First-principles data

Calculations on C₁₂H₁₁Br₂CuN₃ (space group P2₁, No. 4) with r2SCAN+rVV10 yield a net magnetic moment μ of 0.03 Bohr magnetons per atom.